| compound | space group | case | method | remark | result | measured |
|---|---|---|---|---|---|---|
| amorphous Si50K30B20 oxide | - | - | r²SCAN+rVV10 | a learned potential made the glass; the cells have voids | harmonic heat capacity (100 K) 0.355 J/(g K); harmonic heat capacity (150 K) 0.489 J/(g K); harmonic heat capacity (200 K) 0.596 J/(g K); harmonic heat capacity (250 K) 0.685 J/(g K); harmonic heat capacity (300 K) 0.760 J/(g K); harmonic heat capacity (400 K) 0.876 J/(g K) | - |
| gamma-nickel | - | - | derived from the RPA on the volume (on r²SCAN's orbitals) | - | density by the RPA 8.92 g/cm³ | density = 8.9 g/cm³ (fcc, 298 K) |
| wurtzite ZnO | P63mc | In on Zn's site next to a vacancy of Zn | PBE0 | - | binding energy (positive if they attract) (In_Zn(+1) + v_Zn(0) → In_Zn–v_Zn(+1)) 0.48 eV; binding energy (positive if they attract) (In_Zn(+1) + v_Zn(-1) → In_Zn–v_Zn(0)) 0.80 eV; binding energy (positive if they attract) (In_Zn(+1) + v_Zn(-2) → In_Zn–v_Zn(-1)) 1.09 eV | - |
| Zr3RuCu | Cmcm, No. 63 | - | DFT-r2SCAN | - | mean Bader charge (Zr) 1.04 e; mean Bader charge (Ru) -1.98 e; mean Bader charge (Cu) -0.97 e | - |